Calculated properties

r²SCAN gives Lu$_3$Ni$_6$Si$_2$ (space group Im$\bar{3}$m, cubic) a F$_{vib}$(50 K) of 34 meV per atom, a F$_{vib}$(100 K) of 31 meV per atom, a F$_{vib}$(200 K) of 14 meV per atom, a F$_{vib}$(298 K) of -13 meV per atom, a F$_{vib}$(600 K) of -140 meV per atom and a F$_{vib}$(1000 K) of -367 meV per atom.
r2SCAN+U predicts that cubic Cr$_3$B$_7$O$_{13}$Br has a F$_{vib}$(50 K) of 114 meV per atom, a F$_{vib}$(100 K) of 113 meV per atom, a F$_{vib}$(200 K) of 108 meV per atom, a F$_{vib}$(298 K) of 99 meV per atom, a F$_{vib}$(600 K) of 43 meV per atom and a F$_{vib}$(1000 K) of -80 meV per atom.